First-principles data

GaIn14Zn (space group Cmmm)
functional: DFT (r2SCAN)
L* value: 96
a* (CIELAB colour): 0.00
b* (CIELAB color): 0.00
CIELAB chroma: 0.00

perovskite-type Rh3SmB
functional: DFT (r2SCAN)
L* value: 78
a* (CIELAB colour): 2
b* (CIELAB color): -6
CIELAB chroma: 6

InTi2ZrB (space group P4/mmm)
functional: DFT (r2SCAN)
L* value: 79
a* (CIELAB colour): -5
b* (CIELAB color): 1
CIELAB chroma: 5

La2Cu3AuSn4 (space group P-4m2)
functional: DFT (r2SCAN)
L* value: 79
a* (CIELAB colour): -1
b* (CIELAB color): 2
CIELAB chroma: 2

Ga2AuCu2 (space group C2/m)
functional: DFT (r2SCAN)
L* value: 87
a* (CIELAB colour): 0.00
b* (CIELAB color): 4
CIELAB chroma: 4

GaYSi (space group I41md)
functional: DFT (r2SCAN)
L* value: 78
a* (CIELAB colour): 0.00
b* (CIELAB color): 8
CIELAB chroma: 8

Sn4Ga4Sr3 (space group Immm)
functional: DFT (r2SCAN)
L* value: 77
a* (CIELAB colour): -1
b* (CIELAB color): -3
CIELAB chroma: 3

In3RhBa (space group Cmmm)
functional: DFT (r2SCAN)
L* value: 75
a* (CIELAB colour): 3
b* (CIELAB color): 2
CIELAB chroma: 3

Sn3IrLa3Ge2 (space group P-62m)
functional: DFT (r2SCAN)
L* value: 77
a* (CIELAB colour): -2
b* (CIELAB color): 0.00
CIELAB chroma: 2

Al4RhLaSi2 (space group P4/mmm)
functional: DFT (r2SCAN)
L* value: 79
a* (CIELAB colour): 0.00
b* (CIELAB color): 4
CIELAB chroma: 4

Al5CoMn (space group P4/mmm)
functional: DFT (r2SCAN)
L* value: 77
a* (CIELAB colour): 3
b* (CIELAB color): 1
CIELAB chroma: 3

Zn2Au6Ag (space group P-62m)
functional: DFT (r2SCAN)
L* value: 87
a* (CIELAB colour): -2
b* (CIELAB color): 12
CIELAB chroma: 12

Ni3La4Sb8 (space group I-42m)
functional: r²SCAN+rVV10
L* value: 71
a* (CIELAB colour): 2
b* (CIELAB color): 3
CIELAB chroma: 4

Sc3Rh2Si4 (space group C2/m)
functional: DFT (r2SCAN)
L* value: 76
a* (CIELAB colour): 1
b* (CIELAB color): 1
CIELAB chroma: 2

RhY2Ge2 (space group C2/m)
functional: DFT (r2SCAN)
L* value: 72
a* (CIELAB colour): 2
b* (CIELAB color): 0.00
CIELAB chroma: 2

Ti2ZnN (space group Cmcm)
functional: DFT (r2SCAN)
L* value: 78
a* (CIELAB colour): -2
b* (CIELAB color): 3
CIELAB chroma: 3

ZnMn2 (space group I4/mmm)
functional: DFT (r2SCAN)
L* value: 78
a* (CIELAB colour): -3
b* (CIELAB color): 7
CIELAB chroma: 8

Cr2CeB6 (space group Immm)
functional: DFT (r2SCAN)
L* value: 77
a* (CIELAB colour): -2
b* (CIELAB color): 6
CIELAB chroma: 7

Cu3InSe4 (space group I-42m)
functional: DFT (r2SCAN)
L* value: 40
a* (CIELAB colour): -15
b* (CIELAB color): -16
CIELAB chroma: 22

Sn2Au4CuSr (space group R-3m)
functional: DFT (r2SCAN)
L* value: 83
a* (CIELAB colour): 4
b* (CIELAB color): 7
CIELAB chroma: 8

Ag16Ca6N (space group Im-3m)
functional: DFT (r2SCAN)
L* value: 88
a* (CIELAB colour): -1
b* (CIELAB color): 8
CIELAB chroma: 8

Sc2MgAl5 (space group Amm2)
functional: DFT (r2SCAN)
L* value: 82
a* (CIELAB colour): -1
b* (CIELAB color): 1
CIELAB chroma: 2

Pt2SnSi (space group Pmmn)
functional: DFT (r2SCAN)
L* value: 80
a* (CIELAB colour): -1
b* (CIELAB color): -1
CIELAB chroma: 1

Ba2Ca2Sb2F (space group I4/mmm)
functional: r²SCAN+rVV10
L* value: 62
a* (CIELAB colour): -3
b* (CIELAB color): -2
CIELAB chroma: 3

Ni9Ti2Ge (space group P4/mmm)
functional: DFT (r2SCAN)
L* value: 83
a* (CIELAB colour): 1
b* (CIELAB color): 0.00
CIELAB chroma: 1

Sr2CaGa4 (space group Immm)
functional: DFT (r2SCAN)
L* value: 75
a* (CIELAB colour): 2
b* (CIELAB color): 7
CIELAB chroma: 7

Rh5FeMn4 (space group P4/mmm)
functional: DFT (r2SCAN)
L* value: 79
a* (CIELAB colour): -1
b* (CIELAB color): 4
CIELAB chroma: 4

SnGa2In2 (space group P4/mbm)
functional: DFT (r2SCAN)
L* value: 95
a* (CIELAB colour): 0.00
b* (CIELAB color): -1
CIELAB chroma: 1

Ga3ZnIr4Y2 (space group P-4m2)
functional: DFT (r2SCAN)
L* value: 79
a* (CIELAB colour): 2
b* (CIELAB color): -1
CIELAB chroma: 2

CuTiHf (space group P4/mmm)
functional: DFT (r2SCAN)
L* value: 82
a* (CIELAB colour): 0.00
b* (CIELAB color): 0.00
CIELAB chroma: 1

RhMnTi2 (space group Fm-3m)
functional: DFT (r2SCAN)
L* value: 83
a* (CIELAB colour): -2
b* (CIELAB color): -2
CIELAB chroma: 3

Sc4Pd2AgAu (space group R-3m)
functional: DFT (r2SCAN)
L* value: 67
a* (CIELAB colour): 18
b* (CIELAB color): 18
CIELAB chroma: 26